Calculated properties

## CsBrF in I4/mmm, #139
r²SCAN+rVV10 results
vibrational entropy (50 K): 27.9 J/(mol K)
vibrational entropy (100 K): 61.8 J/(mol K)
vibrational entropy (200 K): 106.5 J/(mol K)
vibrational entropy (298 K): 135.0 J/(mol K)
vibrational entropy (600 K): 186.3 J/(mol K)
vibrational entropy (1000 K): 224.1 J/(mol K)

## MnFeSi2O6 in C2/c, #15
r²SCAN+U results
vibrational entropy (50 K): 10 J/(mol K)
vibrational entropy (100 K): 40 J/(mol K)
vibrational entropy (200 K): 108 J/(mol K)
vibrational entropy (298 K): 168 J/(mol K)
vibrational entropy (600 K): 305 J/(mol K)
vibrational entropy (1000 K): 423 J/(mol K)

## Co7Al in Fm-3m, #225
PBEsol+DMFT results
electronic heat capacity coefficient γ: 74.448 mJ/(mol K²)

## Sc2Hf2C3 in C2/m, #12
r2SCAN results
energy above hull: 34 meV/atom
cohesive energy: 7.07 eV/atom
states at Fermi level: 0.44 per eV per atom
unenhanced Sommerfeld coefficient: 7.28 mJ/(mol K²)
density: 7.86 g/cm³
formation energy with spin-orbit coupling: -0.834 eV/atom

## CaCdO2 in R-3m, #166
PBEsol results
entropy at 298.15 K: 96.32 J/(mol K)
mean electronic relative permittivity: 4.758
long-wavelength refractive index (mean over directions): 2.181
birefringence (extraordinary less ordinary index): -0.045

## PdCo2Pt5Ni2 in P2/m, #10
PBEsol+DMFT results
electronic heat capacity coefficient γ: 126.4 mJ/(mol K²)

## CaAu6Zn3 in P1, #1
r2SCAN results
energy above hull: 77 meV/atom
cohesive energy: 3.04 eV/atom
states at Fermi level: 0.37 per eV per atom
unenhanced Sommerfeld coefficient: 8.7 mJ/(mol K²)
density: 12.68 g/cm³
formation energy with spin-orbit coupling: -0.344 eV/atom

## Nb4Ni4SiGe3 in I4mm, #107
PBEsol+DMFT results
electronic heat capacity coefficient γ: 30.84 mJ/(mol K²)

## Ca2PdAuP2 in P-6m2
r2SCAN results
energy above hull: 0.0 meV/atom
cohesive energy: 4.16 eV/atom
states at Fermi level: 0.17 per eV per atom
unenhanced Sommerfeld coefficient: 2.40 mJ/(mol K²)
density: 6.05 g/cm³
formation energy with spin-orbit coupling: -1.087 eV/atom

## Mo2VSe2Te4 in P3m1, #156, under biaxial strain of +2% in the (0001) plane, other dimensions fixed
PBEsol+DMFT results
electronic heat capacity coefficient γ: 25.650 mJ/(mol K²)

## TaVN in P-3m1
PBEsol+DMFT results
electronic heat capacity coefficient γ: 4.080 mJ/(mol K²)

## Zr3Pd2Ni2Bi2P2 in Pm
PBEsol+DMFT results
electronic heat capacity coefficient γ: 8.44 mJ/(mol K²)

## Ta3RuPt2 in Pmma, #51
r2SCAN results
energy above hull: 70 meV/atom
cohesive energy: 7.45 eV/atom
states at Fermi level: 0.85 per eV per atom
unenhanced Sommerfeld coefficient: 12.06 mJ/(mol K²)
density: 17.85 g/cm³
formation energy with spin-orbit coupling: -0.536 eV/atom

## Mn2Si(P2O7)2 in C2/c
r²SCAN+U results
isochoric heat capacity (50 K): 52 J/(mol K)
isochoric heat capacity (100 K): 139 J/(mol K)
isochoric heat capacity (200 K): 256 J/(mol K)
isochoric heat capacity (298 K): 330 J/(mol K)
isochoric heat capacity (600 K): 443 J/(mol K)
isochoric heat capacity (1000 K): 489 J/(mol K)

## Mg3InN in Pm-3m, #221
PET-OMAD-S (machine-learned potential) results
lowest optical phonon at the zone centre (negative if imaginary): 133.9 cm⁻¹
mean linear thermal expansion coefficient at 300 K: 12.80 10⁻⁶/K
mean Grüneisen parameter at 300 K: 1.177
heat capacity at constant pressure at 300 K: 113.10 J/(mol K)
entropy at 298.15 K: 139.30 J/(mol K)

## BaY2S4 in Cmcm, #63
r²SCAN+rVV10 results
vibrational entropy (50 K): 23.1 J/(mol K)
vibrational entropy (100 K): 73.5 J/(mol K)
vibrational entropy (200 K): 162.4 J/(mol K)
vibrational entropy (298 K): 225.4 J/(mol K)
vibrational entropy (600 K): 342.3 J/(mol K)
vibrational entropy (1000 K): 430.5 J/(mol K)

## Cs3U3SnSe8 in R-3m, #166
r²SCAN+rVV10 results
energy above hull: 5 meV/atom
cohesive energy: 4.49 eV/atom
states at Fermi level: 0.30 per eV per atom
unenhanced Sommerfeld coefficient: 10.5 mJ/(mol K²)
density: 5.90 g/cm³
formation energy with spin-orbit coupling: -1.451 eV/atom

## Cu2VTeS3 in Cm, #8
PBEsol+DMFT results
electronic heat capacity coefficient γ: 11.655 mJ/(mol K²)

## NaNiO2 in P21/c, #14, shear strain of +3% between the [100] and [010] directions
PBEsol+DMFT results
electronic heat capacity coefficient γ: 39.668 mJ/(mol K²)

## CsRb2PuI8 in P2/m
r²SCAN+rVV10 results
energy above hull: 24 meV/atom
cohesive energy: 2.85 eV/atom
states at Fermi level: 0.34 per eV per atom
unenhanced Sommerfeld coefficient: 9.7 mJ/(mol K²)
density: 4.98 g/cm³
formation energy with spin-orbit coupling: -1.365 eV/atom

## CsPaO3 in Pm-3m
PBEsol, harmonic, at constant volume results
harmonic heat capacity at 298 K by PBEsol: 110.0 J/(mol K)

## Co4ZnGa3 in R-3m
PBEsol+DMFT results
electronic heat capacity coefficient γ: 9.080 mJ/(mol K²)

## amorphous Ge50S35Te15
r²SCAN+rVV10 results
remark: a learned potential made the glass
vibrational entropy at 300 K: 4.43 k_B per atom
zero-point energy: 31.3 meV/atom

## ScPd5Sb in P4/mmm, #123
r2SCAN results
energy above hull: 0.0 meV/atom
cohesive energy: 4.58 eV/atom
states at Fermi level: 0.21 per eV per atom
unenhanced Sommerfeld coefficient: 3.43 mJ/(mol K²)
density: 9.67 g/cm³
formation energy with spin-orbit coupling: -0.707 eV/atom